Simulation summary

Compound	Symmetry	Functional	Result	experimental value
monoclinic Mg3Hf2ZrN6	C2/m	r²SCAN shifted to the HSE06 gap	refractive index n for 589 nm light polarised normal to (001) 2.63; refractive index at 589 nm for light polarized along a 2.87; real part of the refractive index for E ∥ b at 589 nm 2.87	-
hexagonal Ba3ZrRu2O9	P6_3/mmc	HSE06	conduction-band effective mass 1.30 mₑ	-
NaLi2Bi	Fm-3m	r²SCAN+SOC	r2SCAN Eg w/ SOC 0.28 eV	-
cubic calcium pyroniobate	Fd-3m	GW (G0W0 from r²SCAN)	calculated energy band gap 3.62 eV	Ca2Nb2O7 (phase not stated): band gap 4.3 eV (powder)
orthorhombic Na2ZnSn	Cmcm	r2SCAN	net magnetization 0.00 μ_B/atom	-
tetragonal LaCdSnH	P4/nmm	r2SCAN	reflectance at 450 nm 55 %; reflectance at 550 nm 56 %; reflectance at 633 nm 53 %; reflectance at 650 nm 52 %	-
IrZn2	P4/mmm	r2SCAN	11 component of the elastic stiffness tensor in Voigt notation 254 GPa; 12 component of the elastic stiffness tensor in Voigt notation 29.5 GPa; 13 component of the elastic stiffness tensor in Voigt notation 116 GPa; 33 component of the elastic stiffness tensor in Voigt notation 284 GPa; 44 component of the elastic stiffness tensor in Voigt notation 89.2 GPa; 66 component of the elastic stiffness tensor in Voigt notation 16.7 GPa	-
tetragonal LaCeMn2Sb2O2	P4mm	r2SCAN	μ_Ce 0.93 μ_B	-